Simulation summary

According to SevenNet-0+D3(BJ) (machine-learned potential), YAlO3 (R3m) has a unit cell volume (hexagonal axes, 15 atoms) of 189.7 Å³. According to PBE, Mg (Im-3m) has a unit cell volume of 47.07 Å³ and a number of atoms in the cell of 2. According to SevenNet-l3i5 (machine-learned potential), Cd₂ThS₄ (Cmmm) has a unit cell volume of 352.1 Å³, a number of atoms in the cell of 14 and a volume per atom of 25.15 Å³. According to r2SCAN, ZrMn₃SnB (P6/mmm) has a unit cell volume (Z = 2) of 175.7 Å³. At the r2SCAN level, TaRu₄Al₃ (P4/mmm) shows a unit cell volume of 111.1 Å³ and a number of atoms in the cell of 8. According to r2SCAN, CsSrRhF₆ (Imma) has a unit cell volume (36 atoms) of 639.4 Å³. At the PET-OMAD-S (machine-learned potential) level, rutile RuO₂ shows a unit cell volume (Z = 2) of 61.75 Å³. According to vdW-DF-C09, WIrO4 (P-6m2) has a unit cell volume of 69.04 Å³ and a number of formula units Z of 1. At the HSE06 level, Ca₃Pt₂Au (P4/mmm) shows a unit cell volume (Z = 1) of 133.4 Å³ and a volume per atom of 22.24 Å³. According to r2SCAN+rVV10, RaAgTeF (P4/nmm) has a unit cell volume (8 atoms) of 206.6 Å³ and a volume per atom of 25.83 Å³. According to r2SCAN, Na5InF8 (R-3m) has a unit cell volume (hexagonal axes, Z = 3) of 611.4 Å³ and a volume per atom of 14.56 Å³. At the PET-OMat-S (machine-learned potential) level, CsRbAl₂Cl₆ (F4̄3m) shows a unit cell volume of 1172 Å³, a number of atoms in the cell of 40 and a volume per atom of 29.30 Å³. At the PBEsol level, TiOF (R3̄m) shows a unit cell volume (hexagonal axes) of 177.4 Å³, a number of formula units Z of 6 and a volume per atom of 9.857 Å³. According to r2SCAN, LaAg₂Al₂ (P4/nmm) has a unit cell volume (Z = 2) of 213.5 Å³. According to MACE-MPA-0 (machine-learned potential), Sr₂HfPbO₆ (P4/mmm) has a unit cell volume (10 atoms) of 148.9 Å³ and a volume per atom of 14.89 Å³. According to HSE06, RbNiPF₆ (P3) has a unit cell volume (Z = 1) of 165.5 Å³. At the r2SCAN+rVV10 level, La3Tl3S3TeSe2 (Cm) shows a unit cell volume (Z = 2) of 748.4 Å³. At the Stillinger-Weber (force field) level, Cd₅SeTe₄ (Cm) shows a unit cell volume of 653.1 Å³ and a number of atoms in the cell of 20. According to PET-OMat-S (machine-learned potential), K₂TiH₅ (P4/mmm) has a unit cell volume (8 atoms) of 143.5 Å³. At the HISS level, InLaAu₂Zn₂ (C2/m) shows a unit cell volume (12 atoms) of 253.3 Å³. At the r2SCAN+rVV10 level, Cs2YPuSe4 (P2/m) shows a unit cell volume of 262.7 Å³ and a number of atoms in the cell of 8. At the r2SCAN level, KCaAlF₆ (P312) shows a unit cell volume of 143.5 Å³ and a number of atoms in the cell of 9. According to MACE-MPA-0 (machine-learned potential), K₃RbPd₂H₄ (Amm2) has a unit cell volume of 442.3 Å³, a number of atoms in the cell of 20 and a volume per atom of 22.11 Å³. According to r2SCAN, MnCo₂Ga₃ (P3̄m1) has a unit cell volume of 74.88 Å³ and a number of atoms in the cell of 6. According to PET-OMat-S (machine-learned potential), TaWCo₄ (F4̄3m) has a unit cell volume of 295.2 Å³ and a number of atoms in the cell of 24. According to r2SCAN, Ta₂RuAlN₂ (P4/nmm) has a unit cell volume (Z = 2) of 150.9 Å³ and a volume per atom of 12.58 Å³. At the r2SCAN level, Sc₂N (P3̄m1) shows a unit cell volume of 48.36 Å³ and a number of formula units Z of 1. At the HSE06 level, ZnSnP₂O₇ (P1̄) shows a unit cell volume of 324.5 Å³, a number of formula units Z of 2 and a volume per atom of 14.75 Å³. According to r2SCAN+rVV10, Cs₂PaI₆ (Fm3̄m) has a unit cell volume of 1673 Å³ and a number of formula units Z of 4. According to r2SCAN+rVV10, Pb₂(HF₂)F₃ (Cmcm) has a unit cell volume (32 atoms) of 691.2 Å³ and a volume per atom of 21.60 Å³. At the r2SCAN+U level, V₃As₂O₉ (P4bm) shows a unit cell volume (28 atoms) of 356.7 Å³. At the PET-MAD-S 1.6+D3(BJ) (machine-learned potential) level, CaAlAsO (P6₃mc) shows a unit cell volume (Z = 2) of 145.4 Å³.